Task: estimate the DFT (PBEsol) result for ω-Nb in P6/mmm (+1.5% uniaxial strain along [1-100]).
Answer: frequency of the lowest Γ-point optical mode (negative values denote imaginary frequencies) -170.9 cm⁻¹

Q: What does r2SCAN meta-GGA give for Ag2CdSnSe4 in I-42m?
A: The frequency of the lowest Γ-point optical mode (negative values denote imaginary frequencies) is 27.39 cm⁻¹, the directionally averaged lattice thermal conductivity κL at 300 K is 0.717 W/(m K), the in-plane (⊥ c) lattice thermal conductivity at 300 K is 0.774 W/(m K), the κL,c(300 K) is 0.603 W/(m K) and the mean phonon thermal conductivity κph at 300 K, excluding phonon-isotope scattering is 0.719 W/(m K).

Task: estimate the PET-MAD-S 1.6 (machine-learned potential) result for Zr2CAs in R3m.
Answer: frequency of the lowest Γ-point optical mode (negative values denote imaginary frequencies) 164.8 cm⁻¹

Q: What does PET-OMat-S (machine-learned potential) give for 4H-SiC in P63mc (+4.5% shear strain between [0001] and [1-100])?
A: The frequency of the lowest Γ-point optical mode (negative values denote imaginary frequencies) is 189.6 cm⁻¹.

Q: What does PET-MAD-S 1.6 (machine-learned potential) give for TaCuGaAl in Pmmm?
A: The frequency of the lowest Γ-point optical mode (negative values denote imaginary frequencies) is 105.0 cm⁻¹.

Task: estimate the DFT (PBEsol) result for K2SbBr5 in C2.
Answer: frequency of the lowest Γ-point optical mode (negative values denote imaginary frequencies) 11.24 cm⁻¹, average electronic part of the relative permittivity 3.360 and zero-frequency electronic refractive index (directional average) 1.833

Q: What does N12 give for LaIrAl3 in I4mm (on the lattice of LaIrGa3)?
A: The frequency of the lowest Γ-point optical mode (negative values denote imaginary frequencies) is 69.76 cm⁻¹.

Task: estimate the DFT (PBEsol) result for K5PS in P4/mmm.
Answer: frequency of the lowest Γ-point optical mode (negative values denote imaginary frequencies) 47.95 cm⁻¹

Q: What does HISS give for CoInSi in P21/m (+3% biaxial strain in the (010) plane)?
A: The frequency of the lowest Γ-point optical mode (negative values denote imaginary frequencies) is 109.6 cm⁻¹.

Task: estimate the SOGGA result for geikielite (MgTiO3) in R-3.
Answer: frequency of the lowest Γ-point optical mode (negative values denote imaginary frequencies) 223.6 cm⁻¹, average electronic part of the relative permittivity 4.764, zero-frequency electronic refractive index (directional average) 2.183 and refractive index difference ne − no -0.299
As measured, it has a refractive index of 2.19 (geikielite (hexagonal), mean index).

Task: estimate the DFT (PBEsol) result for Ag2Sb2MnSe6 in C2/m.
Answer: frequency of the lowest Γ-point optical mode (negative values denote imaginary frequencies) 41.53 cm⁻¹

Q: What does Hartree-Fock+SOC give for CdHgZn2S4 in P-42m (+5.4% shear, axes [110] and [001])?
A: The frequency of the lowest Γ-point optical mode (negative values denote imaginary frequencies) is 50.30 cm⁻¹.

Q: What does PET-OMat-S (machine-learned potential) give for ScW in P4/nmm?
A: The frequency of the lowest Γ-point optical mode (negative values denote imaginary frequencies) is 113.7 cm⁻¹.

Task: estimate the GFN1-xTB (tight binding) result for GaAl3P3Sb in Cm.
Answer: frequency of the lowest Γ-point optical mode (negative values denote imaginary frequencies) 36.87 cm⁻¹

Task: estimate the MACE-MPA-0 (machine-learned potential) result for ordered Cd0.2Hg0.8Se in I-4.
Answer: frequency of the lowest Γ-point optical mode (negative values denote imaginary frequencies) 21.81 cm⁻¹

Q: What does DFT-LDA give for rock-salt CdS in Fm-3m (+0.5% isotropic strain within the (110) plane)?
A: The frequency of the lowest Γ-point optical mode (negative values denote imaginary frequencies) is 134.1 cm⁻¹.

Q: What does HSE06 hybrid DFT give for Cu2GaZn3 in P-4m2?
A: The frequency of the lowest Γ-point optical mode (negative values denote imaginary frequencies) is 81.56 cm⁻¹.

Q: What does MACE-MPA-0 (machine-learned potential) give for Na2SbInTe4 in P2/m?
A: The frequency of the lowest Γ-point optical mode (negative values denote imaginary frequencies) is 33.15 cm⁻¹.

Q: What does DFT (PBEsol) give for LaPtSn in P-6m2 (-3.6% isotropic strain within the (11-20) plane)?
A: The frequency of the lowest Γ-point optical mode (negative values denote imaginary frequencies) is 85.77 cm⁻¹.

Task: estimate the HSE06+D3(BJ) result for Ga5Al3TeSe7 in P3m1 (-2.25% isotropic strain within the (0001) plane).
Answer: frequency of the lowest Γ-point optical mode (negative values denote imaginary frequencies) 14.78 cm⁻¹

Q: What does r2SCAN meta-GGA give for InB4NAs4 in R3m (+1.2% biaxial strain in the (10-10) plane)?
A: The frequency of the lowest Γ-point optical mode (negative values denote imaginary frequencies) is 67.09 cm⁻¹.

Task: estimate the r2SCAN meta-GGA result for In3AlN3As in Cm.
Answer: frequency of the lowest Γ-point optical mode (negative values denote imaginary frequencies) 93.39 cm⁻¹

Q: What does DFT (PBEsol) give for Cd2Zn2SeTe3 in P3m1?
A: The frequency of the lowest Γ-point optical mode (negative values denote imaginary frequencies) is 23.61 cm⁻¹, the directionally averaged lattice thermal conductivity κL at 300 K is 2.376 W/(m K), the in-plane (⊥ c) lattice thermal conductivity at 300 K is 2.482 W/(m K), the κL,c(300 K) is 2.165 W/(m K) and the mean phonon thermal conductivity κph at 300 K, excluding phonon-isotope scattering is 2.404 W/(m K).

Q: What does MACE-MPA-0 (machine-learned potential) give for HfCuIr2Co2Al2 in P-4m2?
A: The frequency of the lowest Γ-point optical mode (negative values denote imaginary frequencies) is 84.77 cm⁻¹.

Task: estimate the r2SCAN meta-GGA result for Be4Se3O in P-43m (+2% strain along [110], no Poisson relaxation).
Answer: frequency of the lowest Γ-point optical mode (negative values denote imaginary frequencies) 152.9 cm⁻¹, average electronic part of the relative permittivity 5.456 and zero-frequency electronic refractive index (directional average) 2.336

Q: What does DFT (PBEsol) give for MoNi in Pmma?
A: The frequency of the lowest Γ-point optical mode (negative values denote imaginary frequencies) is 75.88 cm⁻¹.

Task: estimate the rVV10 result for ZrSn2S5Se in P3m1.
Answer: frequency of the lowest Γ-point optical mode (negative values denote imaginary frequencies) 23.11 cm⁻¹

Task: estimate the HSE06 hybrid DFT result for ordered Cd0.6Hg0.4S in R3m (-3% strain along [0001], no Poisson relaxation).
Answer: frequency of the lowest Γ-point optical mode (negative values denote imaginary frequencies) 22.12 cm⁻¹

Task: estimate the MACE-MPA-0 (machine-learned potential) result for RbCd4P2As in R-3m (+1.5% biaxial strain in the (0001) plane, other dimensions held).
Answer: frequency of the lowest Γ-point optical mode (negative values denote imaginary frequencies) 35.92 cm⁻¹

Q: What does DFT (PBEsol) give for ScZr2Al in I-4m2?
A: The frequency of the lowest Γ-point optical mode (negative values denote imaginary frequencies) is 121.4 cm⁻¹, the ab-plane electron-phonon resistivity at 300 K is 59.69 μΩ·cm, the c-axis ρe-ph at 300 K is 65.22 μΩ·cm, the λep is 0.369 and the electron mean free path at 300 K is 3.973 nm.

Task: estimate the AM05 result for WRh3 in Pm-3m.
Answer: frequency of the lowest Γ-point optical mode (negative values denote imaginary frequencies) 103.2 cm⁻¹

Task: estimate the PET-MAD-S 1.6 (machine-learned potential) result for Sn2CdS2Se in P3m1.
Answer: frequency of the lowest Γ-point optical mode (negative values denote imaginary frequencies) 35.18 cm⁻¹